Computed values

Formula & Symmetry & Case & Functional & Remark & Result \\
\hline
hexagonal Cl3Np & P63/m & - & PBEsol+U & - & net magnetic moment μ 1.00 μB/atom \\
tetragonal AgIn4Rh5 & P4/mmm & (1 0 1) surface, 6.2-Å-thick slab & HSE & - & electronic density of states near the Fermi level (within about 0.2 eV) 0.371 states/eV per atom \\
SrAg2GeS4 & I-42m & - & HSE & - & calculated minimum direct band gap 1.92 eV \\
monoclinic Ca2GeSiZn2 & C2/m & - & vdW-DF3-opt1 & - & electronic density of states near the Fermi level (within about 0.4 eV) 0.277 states/eV per atom \\
monoclinic CuInO8W2 & C2/c & oxygen vacancy (V(O)), Wyckoff site 8f, x = 0.13, y = 0.32, z = 0.1 & DD-RSH-CAM & further charges may be stable & (2+/+) defect level above the top of the valence band 0.70 eV; (2+/+) defect level below the bottom of the conduction band 1.82 eV; (+/0) defect level above the top of the valence band 1.54 eV; (+/0) defect level below the bottom of the conduction band 0.97 eV \\
rhombohedral AgSSeY & R-3m & - & rMS-RPBEl & - & electron effective mass 0.33 m₀ \\
trigonal C2NbSn2Zr3 & P3m1 & - & r²SCAN & - & modulus of rigidity (G) 80.9 GPa; Young's modulus 204 GPa; negative ratio of transverse to axial strain 0.26; mass per unit volume 7.48 g cm⁻³; B 143 GPa; elastic anisotropy index Aᵁ 0.18 \\
orthorhombic CuGeTiZn & Pmmm & - & rSCAN & - & electronic density of states near the Fermi level (within about 0.2 eV) 0.345 states/eV per atom; Fermi-surface average of v_F 5.615 10⁵ m/s \\